Simulation summary

LiF (100) (Fm-3m) deposited on Li3TaO4 (001) (C2/c) | r²SCAN+rVV10 | work of interfacial separation: 0.386 J/m^2 | d_min (film–substrate): 2.08 Å | interface dipole Δ: -0.640 eV
trigonal ordered In0.5Ga0.5HfSe3 [P3m1, no. 156] | r²SCAN+rVV10 | net magnetic moment μ: 0.00 μB/atom